Computed values

At the DFT-r2SCAN level, La2Ru3 (space group Cmce) shows an energy above the convex hull of 12 meV atom⁻¹, a cohesive energy E$_{c}$ of 5.53 eV per atom, a total DOS at the Fermi energy of 0.47 per eV per atom, a γ$_{band}$ of 5.50 mJ/(mol K²) and a crystal density of 8.78 g cm⁻³.
At the DFT-r2SCAN level, ZrTaPd$_{4}$ (space group No. 65) shows an energy above the convex hull of 63 meV atom⁻¹, a cohesive energy E$_{c}$ of 5.63 eV per atom, a total DOS at the Fermi energy of 0.33 per eV per atom, a γ$_{band}$ of 4.62 mJ/(mol K²), a crystal density of 11.75 g cm⁻³ and a formation energy per atom including spin-orbit coupling of -0.626 eV per atom.